Simulation summary

FeAs4 (C2221); r²SCAN; NN Fe–As separation 2.30 angstrom
C15H16ClNO2S (P-1, triclinic); r2SCAN+rVV10; NN H–N separation 1.02 angstrom; NN C–H separation 1.08 angstrom; distance between nearest carbon atoms 1.39 angstrom; NN O–S separation 1.43 angstrom; NN C–Cl separation 1.73 angstrom
RhNi3Ca2Sb4 (P-4m2, tetragonal); r²SCAN; NN Ni–Sb separation 2.49 angstrom; NN Rh–Sb separation 2.60 angstrom; NN Ca–Ni separation 3.32 angstrom
KScSe2 (R-3m); r2SCAN+rVV10; NN Sc–Se separation 2.73 angstrom; NN K–Se separation 3.23 angstrom
Pt3Ni2O8 (C2/m, monoclinic); r2SCAN+U; NN Ni–O separation 1.95 angstrom; NN Pt–O separation 1.99 angstrom
ordered Mg0.25Hg0.5Cd0.25Te (I-42m, tetragonal); r2SCAN+rVV10; NN Mg–Te separation 2.78 angstrom; NN Cd–Te separation 2.82 angstrom; NN Hg–Te separation 2.83 angstrom
Fe(HF2)F2 (C2/c); r2SCAN+U+rVV10; NN H–F separation 1.14 angstrom; NN Fe–F separation 1.92 angstrom
Sr3Ce2ThN6 (C2/m); r²SCAN; NN Ce–N separation 2.45 angstrom; NN Th–N separation 2.48 angstrom; NN Sr–N separation 2.71 angstrom
LaRhSn3 (P2/m); r²SCAN; NN Rh–Sn separation 2.56 angstrom; NN La–Sn separation 3.44 angstrom
BaNiIrAs2 (I-4m2); r²SCAN; NN Ir–As separation 2.42 angstrom; NN Ni–As separation 2.42 angstrom; NN Ba–As separation 3.41 angstrom
NpCa6O8 (Fm-3m, cubic); r2SCAN+U; NN Np–O separation 2.23 angstrom; NN Ca–O separation 2.42 angstrom
CoCrS3 (P21/m); r²SCAN; NN Co–S separation 2.22 angstrom; NN Cr–S separation 2.32 angstrom
indium antimonide-IV (Cmcm, orthorhombic); r2SCAN+rVV10; distance between nearest antimony atoms 2.88 angstrom; NN In–Sb separation 3.00 angstrom
magnesium hexafluorostannate (MgSnF6) (Fm-3m, cubic); r²SCAN; NN Sn–F separation 1.96 angstrom; NN Mg–F separation 1.97 angstrom
C22H32N4O4 (P-1, triclinic); r2SCAN+rVV10; NN H–N separation 1.02 angstrom; NN H–O separation 1.04 angstrom; NN C–H separation 1.08 angstrom; NN C–O separation 1.24 angstrom; distance between nearest carbon atoms 1.38 angstrom
NbMg3Rb2F12 (R-3m, rhombohedral); r²SCAN; NN Mg–F separation 1.93 angstrom; NN Nb–F separation 1.98 angstrom; NN Rb–F separation 2.98 angstrom